PET-OMat-S (machine-learned potential) gives Al<sub>4</sub>PAs<sub>3</sub> [No. 156] a unit cell volume (8 atoms) of 182.7 Å³.
DFT-LDA predicts that CdHg<sub>2</sub>Zn<sub>5</sub>S<sub>8</sub> (cadmium mercury zinc sulfide) [No. 6] has a unit cell volume of 331.3 Å³ and a number of atoms in the cell of 16.
r2SCAN meta-GGA predicts that antiperovskite Lu3InN [Pm-3m] has a unit cell volume (5 atoms) of 101.0 Å³.
PBE+D3 predicts that SbF<sub>3</sub> [No. 8] has a unit cell volume (Z = 6) of 398.6 Å³ and a volume per atom of 16.61 Å³.
HSEsol gives CaC2-type BaO<sub>2</sub> a unit-cell volume (Z = 2) of 95.40 Å³.
DFT-LDA predicts that nitratine (NaNO3) [R-3c] has a unit-cell volume (hexagonal axes, 30 atoms) of 338.8 Å³.
r2SCAN+rVV10 predicts that C<sub>12</sub>H<sub>13</sub>NO<sub>4</sub>S [No. 2] has a unit cell volume of 561.1 Å³ and a number of atoms in the cell of 62.
SevenNet-l3i5 (machine-learned potential) gives the Fe-Co-Pd compound Fe<sub>2</sub>CoPd [No. 123] (remark: doubtful: it relaxed to a cell whose proportions differ from the given one's by over 8%) a cell volume V (Z = 1) of 50.96 Å³.